First-principles data

Q: What does r2SCAN give for Y3Pd12Bi (P4/mmm)?
A: The bare Drude plasma energy is 3.14 eV, the smallest eigenvalue of the unscreened plasma frequency tensor is 2.72 eV, the energy of the lowest-lying plasmon is 9.43 eV, the solar absorptance at zero transmittance is 47 %, the visible light transmission (VLT) through a 10 nm film is 20 % and the spectral extent of optical hyperbolicity is 0.00 eV.

Task: estimate the r2SCAN result for Pd3Pt2Ag (P4/mmm).
Answer: bare Drude plasma energy 5.87 eV, smallest eigenvalue of the unscreened plasma frequency tensor 4.88 eV, localised surface plasmon Q factor (−ε1/ε2) for 633 nm light 0.85, solar absorptance at zero transmittance 25 %, visible light transmission (VLT) through a 10 nm film 22 % and spectral extent of optical hyperbolicity 0.00 eV

Task: estimate the r2SCAN result for zirconium nitride (Zr4N3) (No. 12).
Answer: bare Drude plasma energy 3.68 eV, smallest eigenvalue of the unscreened plasma frequency tensor 3.27 eV, energy of the lowest-lying plasmon 14.59 eV, localised surface plasmon Q factor (−ε1/ε2) for 633 nm light 0.01, solar absorptance at zero transmittance 49 % and visible light transmission (VLT) through a 10 nm film 31 %

Task: estimate the r2SCAN result for ordered Zr0.5Ti0.5As (No. 186).
Answer: bare Drude plasma energy 2.62 eV, smallest eigenvalue of the unscreened plasma frequency tensor 2.04 eV, energy of the lowest-lying plasmon 19.15 eV, localised surface plasmon Q factor (−ε1/ε2) for 633 nm light 0.05, solar absorptance at zero transmittance 47 % and visible light transmission (VLT) through a 10 nm film 32 %